DFT results

We ran r2SCAN on Mg2GaPN4 in Pmn21 and found that its ferroelectric switching barrier (upper bound) is 336 meV per atom, its upper bound on the theoretical polarization switching field is 65.3 MV/cm and its excess energy of the non-polar reference phase over the polar crystal is 336 meV per atom. We ran r2SCAN on HfSnGe2O7 in C2 and found that its ferroelectric switching barrier (upper bound) is 461 meV per atom, its upper bound on the theoretical polarization switching field is 119 MV/cm and its excess energy of the non-polar reference phase over the polar crystal is 461 meV per atom.